DFT results

Within r²SCAN+rVV10 shifted to the HSE06 gap, C24H12I4N2 (P-1) is found to have a calculated onset above band gap of 0.27 eV, an onset of direct absorption at 10 per μm of 2.65 eV, a direct absorption at 589 nm of 0.58 per μm and an efficiency of an ideal solar cell 0.5 μm thick by direct absorption of 15.8 %.

Within r²SCAN shifted to the HSE06 gap + spin-orbit coupling, magnesium uranium nitride (Mg3UN4) (I4/mmm) is found to have a calculated onset above band gap of 0.53 eV, an onset of direct absorption at 10 per μm of 3.48 eV, a direct absorption at 589 nm of 0.00 per μm and an efficiency of an ideal solar cell 0.5 μm thick by direct absorption of 4.9 %.

lead palladium protactinium selenide (PbPdPaSe3) (P21/m) was studied in r²SCAN+rVV10 shifted to the HSE06 gap, where its calculated onset above band gap equals 0.19 eV, its onset of direct absorption at 10 per μm equals 1.79 eV, its direct absorption at 589 nm equals 7.5 per μm and its efficiency of an ideal solar cell 0.5 μm thick by direct absorption equals 25.4 %.

Within r²SCAN+rVV10 shifted to the HSE06 gap, CuCd3Br8 (C2/m) is found to have a calculated onset above band gap of 0.05 eV, an onset of direct absorption at 10 per μm of 4.27 eV, a direct absorption at 589 nm of 0.00 per μm and an efficiency of an ideal solar cell 0.5 μm thick by direct absorption of 18.7 %.

KBiZn4O7 (P63mc) was studied in r²SCAN shifted to the HSE06 gap, where its calculated onset above band gap equals 0.02 eV, its onset of direct absorption at 10 per μm equals 2.16 eV, its direct absorption at 589 nm equals 9.6 per μm and its efficiency of an ideal solar cell 0.5 μm thick by direct absorption equals 30.9 %.

NbP2Se6 (P1) was studied in r²SCAN+rVV10 shifted to the HSE06 gap, where its calculated onset above band gap equals 0.07 eV, its onset of direct absorption at 10 per μm equals 1.37 eV, its direct absorption at 589 nm equals 6.9 per μm and its efficiency of an ideal solar cell 0.5 μm thick by direct absorption equals 28.5 %.

Within r²SCAN+U shifted to the HSE06 gap, MoO(PO4) (Cc) is found to have a calculated onset above band gap of 1.01 eV, an onset of direct absorption at 10 per μm of 3.80 eV, a direct absorption at 589 nm of 0.00 per μm and an efficiency of an ideal solar cell 0.5 μm thick by direct absorption of 6.2 %.

Rb4P2Se9 (C2/c) was studied in r²SCAN+rVV10 shifted to the HSE06 gap, where its calculated onset above band gap equals 0.13 eV, its onset of direct absorption at 10 per μm equals 2.94 eV, its direct absorption at 589 nm equals 0.00 per μm and its efficiency of an ideal solar cell 0.5 μm thick by direct absorption equals 12.2 %.

calcium silver scandium telluride (CaAgScTe3) (C2/m) was studied in r²SCAN+rVV10 shifted to the HSE06 gap, where its calculated onset above band gap equals 0.78 eV, its onset of direct absorption at 10 per μm equals 2.07 eV, its direct absorption at 589 nm equals 12 per μm and its efficiency of an ideal solar cell 0.5 μm thick by direct absorption equals 13.3 %.

lanthanum hafnium vanadium nitride (La2HfVN5) (Cmc21) was studied in r²SCAN shifted to the HSE06 gap, where its calculated onset above band gap equals 0.46 eV, its onset of direct absorption at 10 per μm equals 2.91 eV, its direct absorption at 589 nm equals 0.80 per μm and its efficiency of an ideal solar cell 0.5 μm thick by direct absorption equals 16.4 %.

Within r²SCAN+rVV10 shifted to the HSE06 gap, rubidium uranium sulfide (Rb5US5) (C2/m) is found to have a calculated onset above band gap of 0.34 eV, an onset of direct absorption at 10 per μm of 3.06 eV, a direct absorption at 589 nm of 0.00 per μm and an efficiency of an ideal solar cell 0.5 μm thick by direct absorption of 5.5 %.

Within r²SCAN+rVV10 shifted to the HSE06 gap, TlAg2AlSe4 (I-4) is found to have a calculated onset above band gap of 0.07 eV, an onset of direct absorption at 10 per μm of 1.91 eV, a direct absorption at 589 nm of 20 per μm and an efficiency of an ideal solar cell 0.5 μm thick by direct absorption of 29.8 %.